SnCo4Hf8Sb3 (space group Cm) was studied in PBEsol, where its cell volume V (32 atoms) equals 602.4 Å³.
Within MACE-MPA-0+D3(BJ) (machine-learned potential), BiSbSeTe2 (space group Cm) is found to have a unit cell volume (Z = 6) of 932.1 Å³.
Ru4CeP12 (space group Im-3) was studied in PBEsol, where its volume of the conventional unit cell (34 atoms) equals 513.4 Å³.
Within r2SCAN, ScSrCl5 (space group P21/c) is found to have a volume of the unit cell of 772.5 Å³ and a number of atoms in the cell of 28.
zircon scandium vanadate was studied in r2SCAN+rVV10, where its unit cell volume (24 atoms) equals 279.1 Å³.
Within PET-OMat-S (machine-learned potential), SnCu2Li2S4 (space group I-42m) is found to have a cell volume (18 atoms) of 360.1 Å³.
Within optB86b-vdW, W2MoC3 (space group R32) is found to have a unit cell volume (hexagonal axes) of 187.8 Å³ and a number of formula units Z of 3.
Sr6GaN2 (space group C2/m) was studied in r2SCAN+rVV10, where its unit cell volume equals 577.6 Å³ and its number of formula units Z equals 2.
Within r2SCAN, MgHfIr2 (space group Fm-3m) is found to have a unit cell volume (Z = 4) of 255.7 Å³ and a volume per atom of 15.98 Å³.
Within r2SCAN, PbInLi2 (space group Fm-3m) is found to have a cell volume V of 331.6 Å³ and a number of atoms in the cell of 16.
ReBa2O5 (space group Pnma) was studied in r2SCAN, where its unit cell volume equals 487.0 Å³ and its number of formula units Z equals 4.
Within PBEsol, Ga2S2Te (space group Cc) is found to have a unit-cell volume of 503.0 Å³, a number of formula units Z of 4 and a volume per atom of 25.15 Å³.
Within r2SCAN, Pt6Co5 (space group Immm) is found to have a cell volume of 309.4 Å³, a number of formula units Z of 2 and a volume per atom of 14.07 Å³.
bcc niobium metal was studied in LAK, where its cell volume V equals 37.94 Å³ and its number of atoms in the cell equals 2.
Within PBEsol, RbCsSe (space group P4/nmm) is found to have a unit-cell volume (Z = 6) of 805.9 Å³.
Within PET-OMATPES (a learned potential that was trained on r2SCAN), at its own relaxed structure and not DFT's, B11 AuTi (space group P4/nmm) is found to have a cell volume of 67.24 Å³, a number of atoms in the cell of 4 and a volume per atom of 16.81 Å³.
MnLa2O2Se2 (space group P-4m2) was studied in r2SCAN, where its volume of the conventional unit cell equals 149.4 Å³ and its number of formula units Z equals 1.
Within PBEsol, CdZnAl2In2O8 (space group Cm) is found to have a cell volume V of 326.5 Å³ and a number of atoms in the cell of 28.
Within SevenNet-0 (machine-learned potential), SnSiO4 (space group Pmn21) is found to have a conventional cell volume of 122.7 Å³, a number of formula units Z of 2 and a volume per atom of 10.22 Å³.
AlInAsSb (space group R3m) was studied in PBEsol, where its cell volume V (hexagonal axes) equals 686.6 Å³, its number of formula units Z equals 6 and its volume per atom equals 28.61 Å³.
Within r2SCAN, CdHgSSe (space group Ima2) is found to have a cell volume V of 880.1 Å³ and a number of atoms in the cell of 32.
Cr3Zr4C2N5 (space group R3m) was studied in SevenNet-0 (machine-learned potential), where its cell volume (hexagonal axes, 42 atoms) equals 455.1 Å³.
Within r2SCAN, AuGeSb (space group P213) is found to have a unit cell volume (Z = 4) of 266.5 Å³.
Pd2Ta5Mo2N6 (space group P63/mmc) was studied in r2SCAN+rVV10, where its conventional cell volume equals 345.9 Å³ and its number of atoms in the cell equals 30.
Hf2CS2 (space group I4/mmm) was studied in r2SCAN+D3(BJ), where its unit cell volume (Z = 2) equals 203.0 Å³.
Within PBE, Mg2PBr (space group R3m) is found to have a unit cell volume (hexagonal axes) of 340.4 Å³ and a number of atoms in the cell of 12.
MoWCSi (space group P3m1) was studied in PBE, where its conventional cell volume equals 50.82 Å³ and its number of formula units Z equals 1.
Within r2SCAN, Al6Zn2Cu (space group P-62m) is found to have a unit-cell volume (9 atoms) of 135.7 Å³.
HgZn7S6Se2 (space group P3m1) was studied in r2SCAN, where its cell volume equals 337.3 Å³ and its number of atoms in the cell equals 16.
Co5Ti (space group F-43m) was studied in EAM (force field), where its unit cell volume (24 atoms) equals 298.4 Å³.
Zr2SiGeO8 (space group I-4m2) was studied in LDA, where its unit cell volume equals 265.9 Å³ and its number of atoms in the cell equals 24.
VNbTa4N6 (space group P-6) was studied in PBEsol, where its cell volume equals 130.6 Å³ and its number of formula units Z equals 1.